Calculated properties

Task: estimate the GGA-PBEsol result for ScBi$_3$Se$_6$ in P2$_1$/m, #11.
Answer: incompressibility 41 GPa